First-principles data

Q: What does r²SCAN give for Zr₂Ru₅AlSi₂ (zirconium ruthenium aluminum silicide) (space group P4/mbm)?
A: The G is 109 GPa, the modulus of elasticity is 281 GPa, the Poisson ratio is 0.28, the mass density is 8.55 g/cm³, the bulk modulus −V(∂P/∂V) is 215 GPa and the A^U is 0.10.

Q: What does r²SCAN give for CaCoSn2 (space group Cmcm)?
A: The G is 42.2 GPa, the modulus of elasticity is 102 GPa, the Poisson ratio is 0.21, the mass density is 6.57 g/cm³, the bulk modulus −V(∂P/∂V) is 56.6 GPa and the A^U is 0.63.